Simulation summary

CdCr₄FeS₈ (F4̄3m) by r2SCAN → energy above hull 4 meV/atom, cohesive energy 4.06 eV/atom, density 4.04 g/cm³
As₂CaO₆ (P3̄1m), substitutional C on the O site by HSE06 → transition level above valence band (0/-1) 4.26 eV, transition level below conduction band (0/-1) 1.45 eV
Au₃BaMg₆ (P2₁/m) by r2SCAN → states at the Fermi level 0.43 per eV per atom
Ge₂IrLa₆ (P6̄2m) by r2SCAN → plasma frequency 2.40 eV, rms Fermi velocity 2.24 ×10⁵ m/s, resistivity times mean free path 20.7 ×10⁻¹⁶ Ω m², lowest plasma frequency 2.37 eV, highest plasma frequency 2.42 eV, resistivity times mean free path along best axis 20.6 ×10⁻¹⁶ Ω m²